DFT results

compound & space group & theory & result \\
\hline
MgTl2SiTe2Se2 & C2 & LDA & unit cell volume 428.0 Å³; number of atoms in the cell 16 \\
BaV2O6·H2O & P212121 & vdW-DF-cx & unit cell volume 643.7 Å³; number of atoms in the cell 48 \\
2H-TaS2 & P63/mmc & r²SCAN+rVV10 & unit cell volume 117.0 Å³; number of atoms in the cell 6; volume per atom 19.50 Å³ \\
HfPdPtAl & F-43m & HISS & unit cell volume (16 atoms) 260.8 Å³ \\